Within r2SCAN + SOC, Ag2HgI4 (I-4) is found to have an intrinsic carrier density at 900 K of 1.2e+16 per cm³.

CaRh₆Ge₃Si (P6̄m2) was studied in DFT (r2SCAN), where its 3p orbital population per Si atom (occupied states) equals 2.6 and its occupied Si 3p band center relative to the Fermi level equals -4.57 eV.

Tl₂AgCo₃F₁₂ (R3̄m) was studied in r2SCAN+U, where its absolute difference between majority- and minority-spin VBM energies equals 0.04 eV and its absolute difference between majority- and minority-spin CBM energies equals 0.15 eV.

Holes in RbLaO₂ (R3̄m) was studied in r2SCAN + SOC, where its S at carrier concentration 1e+18 cm⁻³ and T = 900 K equals 863 μV K⁻¹, its S at carrier concentration 1e+19 cm⁻³ and T = 900 K equals 665 μV K⁻¹, its S at carrier concentration 1e+20 cm⁻³ and T = 900 K equals 467 μV K⁻¹ and its S at carrier concentration 1e+21 cm⁻³ and T = 900 K equals 272 μV K⁻¹.

Within TM, Pt4Sn (I4/m) is found to have a formation enthalpy of -0.29 eV/atom.

BaMg₃(CO₃)₄ (R32) was studied in DFT (r2SCAN), where its E_hull equals 36 meV atom⁻¹, its cohesive energy equals 5.82 eV/atom and its mass per unit volume equals 3.43 g/cm³.

Within DFT (r2SCAN), CuAuIn₂S₄ (Fmm2) (at T = 300 K) is found to have a median heat-carrier speed in the least thermally conductive direction of 1.5 km s⁻¹ and a median relaxation time of heat-carrying phonons along the lowest-κ direction of 39 ps.

Substitutional silver on the aluminum site (AgAl) in glassy Al₄₀O₆₀ (site-averaged, E_F at VBM, μ from fcc Ag and fcc Al) was studied in DFT (r2SCAN) (remark: the same calculation in HSE06 failed its lab check; a learned potential made the glass), where its defect formation enthalpy in charge state +1 equals 8.67 eV, its defect formation enthalpy in charge state 0 equals 8.79 eV, its defect formation enthalpy in charge state -1 equals 10.08 eV and its defect formation enthalpy in charge state -2 equals 11.77 eV.

largely disordered Y3Sc on amorphous Al2O3 with 7 O/nm² between them was studied in DFT (r2SCAN) (remark: a learned potential made the glass; this method failed its lab check), where its effective workfunction Φ_eff equals 3.113 eV.

Within r2SCAN+rVV10 shifted to the HSE06 gap, Tl₃Sm₃HfS₈ (R3̄m) (remark: 4f levels left out) is found to have a calculated excess of the optical onset over the energy gap of 1.03 eV, a photon energy at which the direct absorption coefficient reaches 10 μm⁻¹ of 3.26 eV, a direct contribution to the absorption coefficient at 589 nm of 0.015 per μm and a theoretical maximum power conversion efficiency of a 0.5 μm thick solar cell from direct absorption of 7.4 %.

Nb₂S₅ (P2₁/m) was studied in r2SCAN+rVV10, where its average volume per atom equals 19.5 Å^3/atom.

Within DFT-PBEsol, Ca₂Sn₃O₈ (C2/m) (uniaxial strain ε = +2% along [010]) is found to have a lowest optical phonon frequency at Γ (imaginary shown as negative) of 115.9 cm⁻¹, a one-third of the trace of the high-frequency dielectric tensor of 3.782 and a static refractive index n(0) averaged over directions of 1.945.

The (1 1 0) surface of Ti₂Mo₂Rh (I4/mmm) (t_film = 6.6 Å) was studied in hybrid DFT (HSE06) (remark: doubtful: it includes the strain energy of another functional's geometry), where its surface energy per unit area equals 2.76 J m-2.

C₁₁H₁₀N₂O₃S (P1̄) was studied in r2SCAN+rVV10, where its E_hull equals 218 meV atom⁻¹, its cohesive energy equals 5.03 eV/atom and its mass per unit volume equals 1.65 g/cm³.

Sc₃Sb₂Te (Immm) was studied in DFT-PBEsol (remark: doubtful: it relaxed to a cell whose proportions differ from the given one's by over 8%), where its average DOS within approximately ±0.4 eV of the Fermi level equals 0.428 states/eV per atom.

Within DFT (r2SCAN), C15 ZrMo₂ is found to have a one-dimensional rms displacement of Zr atoms at 298 K of 0.067 Å and a one-dimensional rms displacement of Mo atoms at 298 K of 0.063 Å.